Crystal  Symmetry  Case  Method  Remark  Result  expt.
F-43m GaP(100) on I-42d ZnGeAs2(100), fit 3  -  -  HSE06 hybrid DFT  not checked against measurements  valence band offset of GaP with respect to ZnGeAs₂ -0.56 eV; conduction band offset of GaP with respect to ZnGeAs₂ 0.61 eV  -
MgHfRh₂Ga₂  P3̄m1, no. 164  -  r2SCAN meta-GGA  -  density of states at the Fermi level with spin-orbit coupling 0.53 per eV per atom  -
C2H2F3NO  P212121  -  HSE06 hybrid DFT  -  computed energy band gap 6.8 eV  -
arsenic telluride  Pnn2, no. 34  -  HSE06 hybrid DFT  -  computed minimum vertical gap between the valence and conduction bands 1.18 eV  As2Te3 (monoclinic, C2/m): band gap = 1.0 eV (0 K)
La₆Ir₂TeSe₃(001) surface  C2/m, no. 12  top layer a half-occupied layer of Te, then La  r2SCAN+rVV10  -  directionally averaged tensile surface stress 0.5 N/m  -
BiSbSe₃S  Cm, no. 8  temperature: 600, bands: hse06, carriers: electrons, doping: 19  r2SCAN's bands fitted to HSE06's (with spin-orbit coupling)  -  bandgap of the input band structure (HSE06 with SOC) 1.04 eV  -
Ca₂C₂Te  C2/m, no. 12  -  r2SCAN meta-GGA  -  ΔHf -0.8 eV/atom  -
C4H5AgN4S2  P-1  holes  HSE06 + SOC  -  thermopower S with 1e+18 carriers/cm³ at 600 K 715 uV/K; thermopower S with 1e+19 carriers/cm³ at 600 K 516 uV/K; thermopower S with 1e+20 carriers/cm³ at 600 K 317 uV/K; thermopower S with 1e+21 carriers/cm³ at 600 K 109 uV/K  -